Computed values

formula  space group  system  method  result
CuBO2  I-42d, No. 122  V_B, at the chemical potential limit most favorable to the defect  r²SCAN with HSE06 band edges  formation energy at the VBM for charge state -3 4.46 eV
LaMg4Ni  Pmma, No. 51  -  r²SCAN  nearest-neighbour bond length d(Mg–Ni) 2.63 angstrom; nearest-neighbour bond length d(La–Ni) 2.69 angstrom
Rb4Y3ScS8  R-3m, No. 166  -  r²SCAN+rVV10 shifted to the HSE06 gap  energy at which direct absorption first reaches 1 per micrometre 3.70 eV; calculated optical absorption onset relative to Eg 0.62 eV; energy at which direct absorption first reaches 10 per micrometre 3.84 eV; direct contribution to the absorption coefficient at 589 nm 0.00 per μm; limiting efficiency of a 0.5-micrometre-thick solar cell based on the direct absorption spectrum 1.0 %
SrCaAsBr  R3m, No. 160  -  HSE  calculated bandgap energy 2.10 eV
SbAs2P  Pm  -  r²SCAN+rVV10  Sb 5s partial density of states at the Fermi level per eV per Sb atom 0.016; Sb 5p partial density of states at the Fermi level per eV per Sb atom 0.050; As 4s partial density of states at the Fermi level per eV per As atom 0.015; As 4p partial density of states at the Fermi level per eV per As atom 0.091; P 3p partial density of states at the Fermi level per eV per P atom 0.079
Zr6NiC4  Cmcm  -  r²SCAN  per-atom electron population of the occupied Zr(4d) states 2.9; zirconium 4d band centre (filled states only, Fermi level at zero) -2.52 eV; per-atom electron population of the occupied Ni(3d) states 8.8; nickel 3d band centre (filled states only, Fermi level at zero) -2.25 eV; per-atom electron population of the occupied C(2p) states 3.3; carbon 2p band centre (filled states only, Fermi level at zero) -2.76 eV
SrPd2SnAs  P4/nmm, No. 129  -  r²SCAN  ε″ (interband, 0.5 eV) 27; ε″ (interband, 0.75 eV) 34; ε″ (interband, 1 eV) 31; ε″ (interband, 1.25 eV) 27; ε″ (interband, 1.5 eV) 17; ε″ (interband, 2 eV) 9.3
Zr3V2Ga3  P63/mcm, No. 193  -  r²SCAN  per-atom electron population of the occupied Zr(4d) states 3.0; zirconium 4d band centre (filled states only, Fermi level at zero) -1.52 eV; per-atom electron population of the occupied V(3d) states 3.8; vanadium 3d band centre (filled states only, Fermi level at zero) -1.23 eV; per-atom electron population of the occupied Ga(4s) states 1.1; gallium 4s band centre (filled states only, Fermi level at zero) -6.47 eV
Rb2NaMnF6  I4/mmm, No. 139  (100) face, film thickness 5.9 Å  r²SCAN+rVV10  maximum local spin moment 3.382 Bohr magnetons
TiNbF6  I4/mmm  -  HSE  calculated min. direct gap 2.14 eV
Sc2NiGe  P21/m, No. 11  -  r²SCAN  single-crystal elastic constant C11 189 GPa; single-crystal elastic constant C12 72.1 GPa; single-crystal elastic constant C13 49.0 GPa; single-crystal elastic constant C22 175 GPa; single-crystal elastic constant C23 92.0 GPa; single-crystal elastic constant C33 135 GPa
PbCdF4  P4/mmm, No. 123  P = 5 GPa  rSCAN  calculated direct gap Eg,dir 4.184 eV
Sr2LaSbO6  P21/c, No. 14  (10-1) face, terminated by O over O and O  r²SCAN  surface energy 1.08 J/m²
SrMgSi  Pnma, No. 62  B_Si  r²SCAN with HSE06 band edges  acceptor ionization energy (0/−) 0.01 eV; (0/−) acceptor level below the conduction band 0.35 eV
CuSnF6  C2/c  -  r²SCAN  F rms displacement from equilibrium along a, ⟨u_a²⟩^(1/2), at 298 K 0.119 angstrom; root-mean-square displacement of fluorine atoms along b at 298 K 0.119 angstrom; root-mean-square displacement of fluorine along the c axis at 298 K 0.122 angstrom
MgCu2GeSe4  I-42m, No. 121  under uniaxial strain of -1.5% in the [001] direction  GGA-PBEsol  strain energy 0.599 meV atom⁻¹; uniaxial stress (+ tensile, − compressive) -0.566 GPa